Computed values

Within HSE06 (on a learned potential's structures, which DFT didn't relax again where its forces were small, with any size correction from that potential's own relaxations, and in HSE06's lattice), monoclinic B2LaO10ScSi2 [Pc] (ion: Cu, by: interstitial, directions: 1) is found to have a HSE06 migration barrier of interstitial Cu along the lowest-energy path of 2.97 eV.